Formula, Symmetry, System, Theory, Result
Bi2AsS2, "C2/m, no. 12", at T = 600 K, r2SCAN+rVV10, phonon frequency below which 50% of the heat is carried 31 cm^-1; phonon frequency below which 90% of the heat is carried 75 cm^-1
LaRhNiSnAs, "P4/nmm, no. 129", "(100) surface plane, 4.3 Å thin film", HSE06, calculated band gap Eg 0.00 eV
TiAl2, "Cmmm, no. 65", -, r²SCAN, bulk modulus K 118 GPa
RuRh4Pt4, "I4/mmm, no. 139", -, r²SCAN, Ru 4d partial density of states at the Fermi level per eV per Ru atom 1.76; Rh 4d partial density of states at the Fermi level per eV per Rh atom 1.59; Pt 5d partial density of states at the Fermi level per eV per Pt atom 0.96
BiOsSe, "P21/c, no. 14", -, r²SCAN, dE_g/dP 19.5 meV/GPa; calculated band gap volume deformation potential -2.55 eV; calculated aV (lowest direct gap) -2.31 eV; B 130 GPa
Rb2Na2Sn2Sb2BrCl, R3m, (11-20) surface, r2SCAN+rVV10, surface energy γ 0.47 J/m²
Pd5SiBi, "P4/mmm, no. 123", -, r²SCAN, DOS(EF) 0.38 per eV per atom
cubic Na3PSe4, I-43m, -, r²SCAN, quadrupole asymmetry parameter for selenium 0.00
Ni5Ga3Ge2, "Cmcm, no. 63", -, r²SCAN, ΔHf -0.34 eV/atom
CaLaAg4, "Imm2, no. 44", -, PBEsol, min. optical phonon freq. at Γ (imag. as negative) 59.74 cm^-1
CaMg8Ag4, "I4/mmm, no. 139", -, r²SCAN, nearest-neighbour spacing d(Ag–Ag) 2.83 Å; nearest-neighbour Mg–Ag distance 2.85 Å; nearest-neighbour Ca–Mg distance 3.38 Å
Na2LiY3Se6, "C2/m, no. 12", -, r2SCAN+rVV10, isochoric specific heat capacity (298 K) 0.361 J g⁻¹ K⁻¹